Simulation summary

1. C14H14B2N2O12Pt [P-1], at 1.5 GPa: DSH calculated minimum direct band gap 5.011 eV
2. GaBiO3 [Cm]: r²SCANh+SOC calculated minimum direct band gap 3.774 eV
3. ScNaFr2Br2Cl4 [I4/mmm]: PBE0 calculated minimum direct band gap 5.816 eV
4. ZnCd2Te3 [P3m1]: B1WC calculated minimum direct band gap 1.446 eV